With PBEsol+DMFT, we obtain for Ti2CoNi2Si4 (titanium cobalt nickel silicide) in P3m1 an electronic specific heat coefficient of 7.038 mJ/(mol K²).

Calculations on NbTe2 (niobium telluride) in R-3m with r2SCAN+rVV10 yield an energy above the convex hull of 0.0 meV per atom, a cohesive energy E_c of 4.47 eV/atom, a Fermi-level density of states of 0.38 per eV per atom, a Sommerfeld parameter γ from the bare DOS at E_F of 2.67 mJ/(mol K²), a ρ of 7.01 g/cm^3 and a formation enthalpy with spin-orbit coupling of -0.538 eV/atom. Experiment gives it a density of 7.62 g/cm³ (rhombohedral, distorted octahedral). Experiment gives NbTe2 (C2/m) a Sommerfeld coefficient of 3 mJ/(mol K²).

Calculations on Mo4Mn2Si5 in Ibam with a learned potential, harmonic, at constant volume, without any electrons' part, on a structure that the potential relaxed and DFT didn't yield a constant-volume heat capacity C_V at 298 K (MLIP, harmonic approximation) of 238 J/(mol K).

Calculations on Ba6AsTe2I3 in C2/m with r2SCAN+rVV10 yield an energy above the convex hull of 0.0 meV per atom, a cohesive energy E_c of 3.99 eV/atom, a Fermi-level density of states of 0.39 per eV per atom, a Sommerfeld parameter γ from the bare DOS at E_F of 11.0 mJ/(mol K²), a ρ of 5.08 g/cm^3 and a formation enthalpy with spin-orbit coupling of -1.837 eV/atom.

Calculations on TlPdPuS3 (thallium palladium plutonium sulfide) in Cmcm with r²SCAN yield an energy above the convex hull of 77 meV per atom, a cohesive energy E_c of 4.17 eV/atom, a Fermi-level density of states of 0.21 per eV per atom, a Sommerfeld parameter γ from the bare DOS at E_F of 3.00 mJ/(mol K²), a ρ of 7.70 g/cm^3 and a formation enthalpy with spin-orbit coupling of -1.106 eV/atom.

With r²SCAN, we obtain for Nb3PdC in Cmcm an energy above the convex hull of 87 meV per atom, a cohesive energy E_c of 6.61 eV/atom, a Fermi-level density of states of 0.75 per eV per atom, a Sommerfeld parameter γ from the bare DOS at E_F of 8.80 mJ/(mol K²) and a ρ of 8.70 g/cm^3.

Calculations on TiPdPtZn in F-43m with r²SCAN yield an energy above the convex hull of 53 meV per atom, a cohesive energy E_c of 4.73 eV/atom, a Fermi-level density of states of 0.67 per eV per atom, a Sommerfeld parameter γ from the bare DOS at E_F of 6.36 mJ/(mol K²), a ρ of 11.64 g/cm^3 and a formation enthalpy with spin-orbit coupling of -0.739 eV/atom.

With r²SCAN, we obtain for a-Co60Hf19Nb16Si5 (remark: a learned potential made the glass) a vibrational contribution to the entropy at 300 K of 4.01 k_B per atom and a vibrational zero-point energy of 32.3 meV per atom.

Calculations on Mg2AgGa2 intermetallic in P4/mbm with r²SCAN yield an energy above the convex hull of 41 meV per atom, a cohesive energy E_c of 2.53 eV/atom, a Fermi-level density of states of 0.30 per eV per atom, a Sommerfeld parameter γ from the bare DOS at E_F of 3.50 mJ/(mol K²) and a ρ of 5.23 g/cm^3.

Calculations on Fe5Si in P-62m (on the lattice of Ni5Si) with PBEsol+DMFT yield an electronic specific heat coefficient of 59.016 mJ/(mol K²).

With r²SCAN, we obtain for Ba6Rh5O16 in Cmce an energy above the convex hull of 0.0 meV per atom, a cohesive energy E_c of 5.10 eV/atom, a Fermi-level density of states of 0.25 per eV per atom, a Sommerfeld parameter γ from the bare DOS at E_F of 15.9 mJ/(mol K²) and a ρ of 6.67 g/cm^3.

With PBEsol+DMFT, we obtain for PdNiGe2 in P21/m (-3.6% uniaxial strain along [001]) an electronic specific heat coefficient of 2.900 mJ/(mol K²).